Simulation summary

- CuCdGaS3 [Cm], p-type conduction: HSE06 + spin-orbit coupling Seebeck coefficient at 300 K (doping 1e+18 per cm³) 569 μV/K, Seebeck coefficient at 300 K (doping 1e+19 per cm³) 371 μV/K, Seebeck coefficient at 300 K (doping 1e+20 per cm³) 179 μV/K, Seebeck coefficient at 300 K (doping 1e+21 per cm³) 34 μV/K
- PrAuSn [P63mc], electrons: HSE Seebeck coefficient at 300 K (doping 1e+18 per cm³) -22 μV/K, Seebeck coefficient at 300 K (doping 1e+19 per cm³) -22 μV/K, Seebeck coefficient at 300 K (doping 1e+20 per cm³) -29 μV/K, Seebeck coefficient at 300 K (doping 1e+21 per cm³) -40 μV/K
- Ba2AuN [R-3m], p-type conduction: r²SCAN + spin-orbit coupling (remark: The undoped crystal's own electrons and holes change the coefficient by 10 μV/K or more up to 10¹⁸ per cm³ at 600 K and up to 10¹⁹ at 900 K, and the second set's often at heavier doping and lower temperature too. Those values, of which some even have their sign reversed, hang on the gap, and on giving electrons and holes the same relaxation time. r2SCAN usually makes a gap too narrow. HSE06 gives these bands a gap of 0.93 eV) Seebeck coefficient at 300 K (doping 1e+18 per cm³) 660 μV/K, Seebeck coefficient at 300 K (doping 1e+19 per cm³) 462 μV/K, Seebeck coefficient at 300 K (doping 1e+20 per cm³) 270 μV/K, Seebeck coefficient at 300 K (doping 1e+21 per cm³) 101 μV/K
- beta-HgS [F-43m], conduction-band electrons: r²SCAN + spin-orbit coupling (remark: The undoped crystal's own electrons and holes change the coefficient by 10 μV/K or more up to 10¹⁸ per cm³ at 300 K, up to 10¹⁹ at 600 K and up to 10¹⁹ at 900 K, and the second set's often at heavier doping and lower temperature too. Those values hang on the gap, and on giving electrons and holes the same relaxation time. r2SCAN usually makes a gap too narrow. HSE06 gives these bands a gap of 0.37 eV) Seebeck coefficient at 300 K (doping 1e+18 per cm³) -86 μV/K, Seebeck coefficient at 300 K (doping 1e+19 per cm³) -51 μV/K
- Na2MgB4N4H20 [I41/a], conduction-band electrons: HSE06 + spin-orbit coupling Seebeck coefficient at 300 K (doping 1e+18 per cm³) -521 μV/K, Seebeck coefficient at 300 K (doping 1e+19 per cm³) -325 μV/K, Seebeck coefficient at 300 K (doping 1e+20 per cm³) -146 μV/K, Seebeck coefficient at 300 K (doping 1e+21 per cm³) -35 μV/K
- MgCdSeS [P3m1], p-type conduction: HSE06 + spin-orbit coupling Seebeck coefficient at 300 K (doping 1e+18 per cm³) 474 μV/K, Seebeck coefficient at 300 K (doping 1e+19 per cm³) 281 μV/K, Seebeck coefficient at 300 K (doping 1e+20 per cm³) 117 μV/K, Seebeck coefficient at 300 K (doping 1e+21 per cm³) 44 μV/K
- anatase HfO2, conduction-band electrons: HSE06 + spin-orbit coupling Seebeck coefficient at 300 K (doping 1e+18 per cm³) -453 μV/K, Seebeck coefficient at 300 K (doping 1e+19 per cm³) -259 μV/K, Seebeck coefficient at 300 K (doping 1e+20 per cm³) -96 μV/K, Seebeck coefficient at 300 K (doping 1e+21 per cm³) -23 μV/K
- chalcopyrite AgAlS2 [I-42d], p-type conduction: HSE06 + spin-orbit coupling Seebeck coefficient at 300 K (doping 1e+18 per cm³) 743 μV/K, Seebeck coefficient at 300 K (doping 1e+19 per cm³) 544 μV/K, Seebeck coefficient at 300 K (doping 1e+20 per cm³) 348 μV/K, Seebeck coefficient at 300 K (doping 1e+21 per cm³) 163 μV/K
- TlTmS2 [R-3m], holes: HSE Seebeck coefficient at 300 K (doping 1e+18 per cm³) 371 μV/K, Seebeck coefficient at 300 K (doping 1e+19 per cm³) 184 μV/K, Seebeck coefficient at 300 K (doping 1e+20 per cm³) 56 μV/K
- AuS [C2/m], conduction-band electrons: HSE06 + spin-orbit coupling Seebeck coefficient at 300 K (doping 1e+18 per cm³) -493 μV/K, Seebeck coefficient at 300 K (doping 1e+19 per cm³) -297 μV/K, Seebeck coefficient at 300 K (doping 1e+20 per cm³) -116 μV/K, Seebeck coefficient at 300 K (doping 1e+21 per cm³) -27 μV/K
- YAuSn [P63mc], p-type conduction: HSE06 + spin-orbit coupling Seebeck coefficient at 300 K (doping 1e+18 per cm³) -15 μV/K, Seebeck coefficient at 300 K (doping 1e+19 per cm³) -15 μV/K, Seebeck coefficient at 300 K (doping 1e+20 per cm³) -11 μV/K, Seebeck coefficient at 300 K (doping 1e+21 per cm³) 2 μV/K
- RbSrPO4 [Pnma], p-type conduction: r²SCAN + spin-orbit coupling Seebeck coefficient at 300 K (doping 1e+18 per cm³) 678 μV/K, Seebeck coefficient at 300 K (doping 1e+19 per cm³) 481 μV/K, Seebeck coefficient at 300 K (doping 1e+20 per cm³) 289 μV/K, Seebeck coefficient at 300 K (doping 1e+21 per cm³) 136 μV/K